First-principles data

TiCoAl in Cmcm, #63 by MS-PBEl -> density of states N(E) averaged over approximately E$_F$ ± 0.2 eV 0.613 states/eV per atom
V$_5$Ru$_6$Zn in Cmmm, #65, (010) face, 18.9 Å film by r2SCAN+SOC -> density of states N(E) averaged over approximately E$_F$ ± 0.2 eV 0.871 states/eV per atom
Sc$_3$RhIn$_3$Sn$_2$ in P$\bar{6}$2m, #189 by r2SCAN+SOC -> density of states N(E) averaged over approximately E$_F$ ± 0.2 eV 0.350 states/eV per atom
Sn, film, in (110) orientation,, about 8 Å thick, with Ge for the outermost Sn by BLYP (remark: doubtful) -> density of states N(E) averaged over approximately E$_F$ ± 0.2 eV 0.501 states/eV per atom